Calculated properties

CsLi2BaCl5 (No. 123) by r2SCAN+rVV10 -> E_above_hull 4 meV atom⁻¹, cohesive energy of the solid 3.89 eV atom⁻¹, calculated density 3.24 g cm⁻³
Sr6Co3ScO12 (No. 1) by r2SCAN+U -> E_above_hull 1 meV atom⁻¹, calculated density 5.52 g cm⁻³
Rb2KV2F7 (No. 139) by r2SCAN+U -> E_above_hull 2 meV atom⁻¹, calculated density 3.87 g cm⁻³
ZnHfN2 (No. 122) by r²SCAN -> E_above_hull 86 meV atom⁻¹, cohesive energy of the solid 5.44 eV atom⁻¹, calculated density 8.40 g cm⁻³, formation energy with SOC -1.088 eV atom⁻¹
NaPu2F7 (R-3m) by r²SCAN -> E_above_hull 61 meV atom⁻¹, cohesive energy of the solid 5.26 eV atom⁻¹, calculated density 6.78 g cm⁻³, formation energy with SOC -3.855 eV atom⁻¹
Ca3C3Te (No. 187) by r²SCAN -> E_above_hull 116 meV atom⁻¹, cohesive energy of the solid 5.11 eV atom⁻¹, calculated density 3.29 g cm⁻³, formation energy with SOC -0.631 eV atom⁻¹
NaCu2F6 (No. 12) by r²SCAN -> E_above_hull 0.0 meV atom⁻¹, cohesive energy of the solid 3.63 eV atom⁻¹, calculated density 3.96 g cm⁻³
CsSmMnSe3 (Cmcm) by r2SCAN+rVV10 (remark: 4f levels left out) -> E_above_hull 0.0 meV atom⁻¹, calculated density 5.13 g cm⁻³, total magnetic moment μ_tot excluding 4f electrons 0.00 μB per formula unit
Tl2CaNpS4 (No. 10) by r2SCAN+rVV10 -> E_above_hull 16 meV atom⁻¹, cohesive energy of the solid 4.51 eV atom⁻¹, calculated density 6.44 g cm⁻³, formation energy with SOC -1.450 eV atom⁻¹
K2PbUO6 (No. 225) by r²SCAN -> E_above_hull 0.0 meV atom⁻¹, cohesive energy of the solid 5.00 eV atom⁻¹, calculated density 6.74 g cm⁻³, formation energy with SOC -2.298 eV atom⁻¹
Ti3O3N2 (No. 8) by r²SCAN -> E_above_hull 36 meV atom⁻¹, cohesive energy of the solid 6.60 eV atom⁻¹, calculated density 3.98 g cm⁻³
BeSnAsP (No. 24) by r²SCAN -> E_above_hull 8 meV atom⁻¹, cohesive energy of the solid 3.60 eV atom⁻¹, calculated density 4.61 g cm⁻³, formation energy with SOC -0.267 eV atom⁻¹